DFT results

[MACE-MPA-0 (machine-learned potential)] Ge₄NiPt₃Sr₂ in P4̄m2: volume of the conventional unit cell = 196.3 Å³, number of atoms in the cell = 10